DFT results

Crystal & Symmetry & Theory & Result \\
\hline
tetragonal BaAu$_{6}$Ge$_{2}$ & P4/mmm, No. 123 & r²SCAN & absolute value of the nuclear quadrupole coupling constant of germanium 34.7 MHz; max. NQR freq. (Ge) 5.79 MHz \\
tetragonal InTi$_{2}$Mo & P4/mmm, No. 123 & LDA & ΔH$_{f}$ -0.30 eV/atom \\